DFT results

According to r2SCAN, Mg2Ni3Ga2 (#166) (remark: metallic, and in good metals electrons carry most of the heat) has a bulk over shear modulus of 2.40, a longitudinal sound speed of 5.16 km/s, a transverse sound speed of 2.67 km/s, a mean sound speed of 2.99 km/s, a Debye temperature of 369 K and a minimum lattice thermal conductivity of 1.0 W/(m K).